compound, symmetry, case, method, remark, result
6H-Ba3NiRu2O9, -, -, r2SCAN+U, -, mean electron mass 10.00 electron masses
LaPdGe, "I4_1md, #109", -, r2SCAN meta-GGA, -, shear modulus 28.3 GPa; Young's modulus 77.3 GPa; Poisson ratio 0.36; density 7.60 g/cm³; hydrostatic bulk modulus 93.6 GPa; universal anisotropy index 0.21
"Ba0.5Pb0.5Zr0.25Ti0.75O3/KxAg1−xSbO3 (x = 0.5) interface, coherently strained to (001)-oriented SrTiO3", -, -, a dielectric-dependent hybrid+SOC, -, hole barrier from the first layer into the second 0.352 eV; calculated first layer's gap 2.550 eV; calculated second layer's gap 1.165 eV
Ca4ScHf3As8, R-3m, -, r2SCAN meta-GGA, -, mean Bader basin volume (Ca) 13.7 Å³; mean Bader basin volume (Sc) 11.2 Å³; mean Bader basin volume (Hf) 14.3 Å³; mean Bader basin volume (As) 32.2 Å³
HfZrTi2N4, R3m, at 6 GPa, GGA-PBEsol, -, density of states within about 0.2 eV of the Fermi level 0.328 states/eV per atom
CsInCl3, "I4/m, #87", -, B3LYP, -, volume 36 Å³ per atom
barium pyrovanadate, "P-1, #2", -, GW (G0W0 from r2SCAN), -, calculated band gap 5.1 eV
Ag2BiGeTe4, "I-42m, #121", -, r2SCAN+rVV10, -, resistivity times mean free path along worst axis 388 ×10⁻¹⁶ Ω m²
"crystalline TaZr/amorphous ZrO2, with 2 O/nm² at the interface", -, -, r2SCAN meta-GGA, a learned potential made the glass; this method failed its lab check, effective work function 3.664 eV
Ca2Fe3O8, "P-1, #2", "neutral vacancy on the Fe sublattice, 2i site at (0.49, 0.29, 0.02), Fe-rich conditions", r2SCAN+U, -, change of net moment 4 μB
VCo5Pt6, Immm, -, r2SCAN meta-GGA, -, mean Bader charge (V) 1.36 e; mean Bader charge (Co) 0.53 e; mean Bader charge (Pt) -0.67 e
NbRh2, "Cmmm, #65", "(1 3 1) surface plane, top layer Nb, then 4 Rh", r2SCAN meta-GGA, -, tensile surface stress averaged over directions 2.5 N/m
CuMg2InS4, I-42m, -, r2SCAN meta-GGA, -, Frohlich mass (hole) 2.1 m_e; Frohlich mass (electron) 0.23 m_e
Y5Sc4, "P6_3/mcm, #193", -, r2SCAN meta-GGA, -, colour CIELAB (L*) 79; colour CIELAB (a*) -1; colour CIELAB (b*) 0.00; colour CIELAB (C*) 1
half-Heusler LiAlSi, -, -, AM05, doubtful: the gap is so narrow that the bands may be crossed or inverted, calculated smallest direct gap 1.745 eV
KMnPuSe3, "Cmcm, #63", -, r2SCAN+rVV10, -, net moment 0.0 μB per atom
SrAlH5, Pbcm, at 300 K, r2SCAN meta-GGA, -, median free path (heat carriers) 37 nm; median speed (heat carriers) 2.9 km/s; median lifetime (heat carriers) 14 ps
V6MoMn5, Immm, -, r2SCAN meta-GGA, -, "electrons per atom (filled shells, V 3d) 3.9; band centre from the Fermi level (filled shells, V 3d) -1.92 eV; electrons per atom (filled shells, Mo 4d) 5.6; band centre from the Fermi level (filled shells, Mo 4d) -2.26 eV; electrons per atom (filled shells, Mn 3d) 5.8; band centre from the Fermi level (filled shells, Mn 3d) -2.43 eV"
NbMo4, "Fmmm, #69", -, GGA-PBEsol, -, density of states within about 0.2 eV of the Fermi level 0.554 states/eV per atom; shear modulus (Hill average) 111.1 GPa; Young's modulus (Hill average) 291.5 GPa; Poisson's ratio (Hill average) 0.312; longitudinal speed of sound in a polycrystal 6.353 km/s; transverse speed of sound in a polycrystal 3.321 km/s
YbSb2O4Cl, "P4/mmm, #123", -, r2SCAN meta-GGA, -, "electrons per atom (filled shells, Yb 5d) 1.1; band centre from the valence band top (filled shells, Yb 5d) -4.46 eV; electrons per atom (filled shells, Yb 4f) 13.1; band centre from the valence band top (filled shells, Yb 4f) -2.07 eV; electrons per atom (filled shells, Sb 5s) 1.6; band centre from the valence band top (filled shells, Sb 5s) -6.51 eV"
C3H10Cd2N2Se2, "Cmc2_1, #36", -, r2SCAN+rVV10 shifted to the HSE06 gap, -, refractive index at 589 nm (along a) 2.00; refractive index at 589 nm (along b) 2.03; refractive index at 589 nm (along c) 2.06
HoHg(110) [Pm-3m] grown on V(110) [Im-3m], -, -, r2SCAN+rVV10, -, work of separation 3.07 J/m²; shortest distance across 2.73 Å; contact potential -1.19 eV
Rb2HgO2, "I4/mmm, #139", "(1 0 1) surface plane, top layer Rb, then O", r2SCAN meta-GGA, -, filled surface states above valence top 0.15 eV; tensile surface stress averaged over directions 0.1 N/m
Hf3ZrCN3, "I4mm, #107", -, GGA-PBEsol, -, density of states within about 0.2 eV of the Fermi level 0.266 states/eV per atom; shear modulus (Hill average) 181.2 GPa; Young's modulus (Hill average) 444.6 GPa; elastic constant C11 603.5 GPa; elastic constant C12 110.9 GPa; elastic constant C13 107.5 GPa